Task: estimate the DFT (PBEsol) result for KI [Fm-3m].
Answer: unit-cell volume 340.5 Å³, number of formula units Z 4 and volume per atom 42.57 Å³

Q: What does DFT (PBEsol) give for I₂K₂NaORb [I4mm, No. 107]?
A: The unit-cell volume is 468.7 Å³ and the number of atoms in the cell is 14.

Q: What does PET-OMat-S (machine-learned potential) give for Ga₃InN₄ [Pm, No. 6]?
A: The unit-cell volume is 102.2 Å³, the number of atoms in the cell is 8 and the volume per atom is 12.78 Å³.

Task: estimate the DFT (PBE) result for BaCaSe₂ [R3̄m, No. 166].
Answer: unit-cell volume (hexagonal axes) 376.9 Å³, number of atoms in the cell 12 and volume per atom 31.41 Å³

Task: estimate the DFT (LDA) result for SSn₂Te [Cm, No. 8].
Answer: unit-cell volume 213.2 Å³ and number of formula units Z 2

Task: estimate the DFT (PBEsol) result for AlReRu [P4mm, No. 99].
Answer: unit-cell volume 82.02 Å³, number of atoms in the cell 6 and volume per atom 13.67 Å³

Task: estimate the PET-MAD-S 1.6 (machine-learned potential) result for CuPt-ordered GaInSb₂ [R3m, No. 160].
Answer: unit-cell volume (hexagonal axes) 384.0 Å³, number of formula units Z 3 and volume per atom 32.00 Å³

Q: What does DFT (PBE) give for Li₂NbO₆Ta [Amm2, No. 38]?
A: The unit-cell volume (20 atoms) is 287.0 Å³.

Q: What does DFT (r2SCAN) give for Ag₃Al₂B₂NaS₈ [C2, No. 5]?
A: The unit-cell volume (32 atoms) is 604.6 Å³.

Q: What does DFT (r2SCAN) give for GaPt₂ [I4/mmm, No. 139]?
A: The unit-cell volume is 88.98 Å³, the number of formula units Z is 2 and the volume per atom is 14.83 Å³.

Q: What does DFT (LDA) give for rock-salt KCl [Fm-3m]?
A: The unit-cell volume is 223.8 Å³ and the number of formula units Z is 4.

Q: What does DFT (PBEsol) give for Hf₃S₈Zr [Amm2, No. 38]?
A: The unit-cell volume is 473.9 Å³ and the number of formula units Z is 2.

Q: What does DFT (PBEsol) give for Al₂Ga₂N₃P [R3m, No. 160]?
A: The unit-cell volume (hexagonal axes) is 307.3 Å³ and the number of formula units Z is 3.

Q: What does DFT (PBEsol) give for Al₄Co₅NiTiW [Pmmm, No. 47]?
A: The unit-cell volume (Z = 1) is 142.9 Å³.

Q: What does hybrid DFT (HSE06) give for AsCo₅ [Cmmm, No. 65] (remark: doubtful: the cell isn't fully relaxed)?
A: The unit-cell volume (Z = 2) is 145.2 Å³.

Q: What does DFT (r2SCAN) give for H₄Pa₂Te₃ [C2/m, No. 12]?
A: The unit-cell volume is 304.9 Å³ and the number of atoms in the cell is 18.

Task: estimate the DFT (r2SCAN) result for In₇NbS₂ [P6̄m2, No. 187].
Answer: unit-cell volume 242.5 Å³, number of atoms in the cell 10 and volume per atom 24.25 Å³

Task: estimate the MACE-MPA-0+D3(BJ) (machine-learned potential) result for Ca₃GeSiSr [Cm, No. 8].
Answer: unit-cell volume 1328 Å³ and number of formula units Z 8

Task: estimate the DFT (PBEsol) result for AuO₈RbSe₂ [P1̄, No. 2].
Answer: unit-cell volume (Z = 1) 200.0 Å³

Task: estimate the DFT (PBEsol) result for C₂HfSi [Pmc2₁, No. 26].
Answer: unit-cell volume 100.5 Å³ and number of atoms in the cell 8

Q: What does DFT (r2SCAN) give for stibiocolumbite (NbO₄Sb)?
A: The unit-cell volume is 327.4 Å³ and the number of atoms in the cell is 24.

Task: estimate the PET-OMat-S (machine-learned potential) result for Z phase (CrNTa).
Answer: unit-cell volume 67.43 Å³ and number of formula units Z 2

Q: What does DFT (r2SCAN) give for BiLaNi [F4̄3m, No. 216]?
A: The unit-cell volume is 301.5 Å³ and the number of atoms in the cell is 12.

Q: What does PET-OMat-S (machine-learned potential) give for CuFI₂V [P2/m, No. 10]?
A: The unit-cell volume (Z = 1) is 126.0 Å³.